Calculated properties

Q: What does r²SCAN+DMFT at 600 K with a fixed double counting give for MnAuSn (space group F-43m) (double counting: fixed, bands: r2scan, kelvin: 600, wavelength: 5000)?
A: The paramagnetic gap from the DMFT optics calculation is 0.0 eV, the DMFT-calculated reflectivity R at λ = 5000 nm is 82 %, the α(5000 nm) from DMFT is 25.3 per μm, the DMFT optical spectral weight below 0.5 eV relative to band theory is 112 %, the solar absorptance αs of a planar surface (DMFT) is 37 % and the T_vis of a 10 nm metal film from DMFT is 27 %.